Computed values

When trigonal hafnium tantalum bismuth arsenide Hf₃TaBi₂As₂ (P3m1) is calculated with MS0, the volume of the conventional unit cell is 170.9 Å³, the number of formula units Z is 1 and the volume per atom is 21.36 Å³.

When monoclinic InRb₂SbTe₄ (P2/m) is calculated with GGA-PBEsol, the conventional cell volume (8 atoms) is 284.4 Å³.

We ran r²SCAN on rhombohedral intermetallic La₃Co₇Ni₂ (R3̄m) and found that its conventional cell volume (hexagonal axes) is 559.8 Å³, its number of atoms in the cell is 36 and its volume per atom is 15.55 Å³.

When LaIrSn3 (I4mm) is calculated with GGA-PBEsol, the volume of the conventional unit cell is 246.7 Å³ and the number of atoms in the cell is 10.

When tetragonal PtScNS (P4/mmm) is calculated with revTPSS, the unit-cell volume (Z = 1) is 57.04 Å³ and the volume per atom is 14.26 Å³.

We ran r²SCAN on platinum and found that its volume of the unit cell is 61.15 Å³, its number of atoms in the cell is 4 and its volume per atom is 15.29 Å³.

When L10 NiFe (P4/mmm) is calculated with PET-OMat-S (machine-learned potential), the volume of the conventional unit cell is 22.39 Å³ and the number of formula units Z is 1.

When wurtzite AlAs (P63mc) is calculated with CHGNet 0.3.0 (machine-learned potential), the unit cell volume is 94.20 Å³ and the number of formula units Z is 2.

When W3Se2Te4 (P3m1) is calculated with LDA, the unit cell volume is 211.1 Å³ and the number of formula units Z is 1.

We ran r²SCAN on monoclinic sodium manganese chromium sulfide Na₃Mn₂CrS₆ (C2/m) and found that its unit cell volume (24 atoms) is 437.8 Å³.

We ran r²SCAN on CrTi4S8 (C2/m) and found that its volume of the conventional unit cell is 469.3 Å³, its number of atoms in the cell is 26 and its volume per atom is 18.05 Å³.

When trigonal lithium thorium nitride Li₂ThN₂ (P3̄) is calculated with GGA-PBEsol, the unit-cell volume (15 atoms) is 191.7 Å³.